DFT results

With PBE, we obtain for bcc gold a volume of the conventional unit cell of 35.92 Å³ and a number of atoms in the cell of 2.
Calculations on Ga1 In1 S2 (space group P2_1/m, #11) with r2SCAN+D3(BJ)-ATM yield a cell volume of 217.6 Å³, a number of formula units Z of 2 and a volume per atom of 27.20 Å³.
With r2SCAN+rVV10, we obtain for Cl6 Li2 Re1 (space group R-3, #148) a volume of the unit cell (hexagonal axes, Z = 3) of 572.7 Å³ and a volume per atom of 21.21 Å³.
With PET-MAD-S 1.6 (machine-learned potential), we obtain for Fe1 P1 Ta1 (space group Pnma, #62) a unit cell volume of 149.8 Å³ and a number of formula units Z of 4.
Calculations on Co (space group R-3m) with BEEF-vdW yield a unit-cell volume (hexagonal axes) of 98.79 Å³, a number of atoms in the cell of 9 and a volume per atom of 10.98 Å³.
Calculations on Al6 Co3 Ni1 W6 (space group P-6, #174) with r2SCAN yield a unit-cell volume of 229.2 Å³ and a number of formula units Z of 1.
With r2SCAN, we obtain for C3 In4 (space group I-43d, #220) a unit-cell volume of 537.6 Å³, a number of formula units Z of 4 and a volume per atom of 19.20 Å³.
With r2SCAN+U, we obtain for Ba1 Mn1 O8 P2 (space group C2/m, #12) a volume of the conventional unit cell of 313.7 Å³ and a number of formula units Z of 2.
With r2SCAN, we obtain for Mo2 Tc1 V1 (space group Fm-3m, #225) a cell volume (Z = 4) of 234.7 Å³.
Calculations on Ag4 As1 Cu1 Ga1 (space group P4/mmm, #123) with r2SCAN+SOC yield a unit cell volume of 122.0 Å³, a number of atoms in the cell of 7 and a volume per atom of 17.43 Å³.
With r2SCAN, we obtain for Ni1 P1 S1 (space group P2_13, #198) a volume of the conventional unit cell of 170.0 Å³ and a number of atoms in the cell of 12.
Calculations on Al4 Ca1 Cu3 O12 (space group Im-3, #204) with r2SCAN yield a cell volume V (40 atoms) of 359.2 Å³.